DFT results

Q: What does PBEsol+DMFT at 600 K, paramagnetic give for Sr2NiIrO6 (space group I4/m)?
A: The largest instantaneous local moment along one axis by DMFT is 1.83 μB, the paramagnet's largest lasting local moment along one axis by DMFT is 1.75 μB and the paramagnet's gap by DMFT is 0.0 eV.

Task: estimate the PBEsol+DMFT at 600 K, paramagnetic result for Fe2O3 (space group Ia-3).
Answer: largest instantaneous local moment along one axis by DMFT 4.75 μB, paramagnet's largest lasting local moment along one axis by DMFT 4.72 μB and gap of the paramagnet by DMFT 4.0 eV
In experiments on it, the band gap is 1.9 eV (β).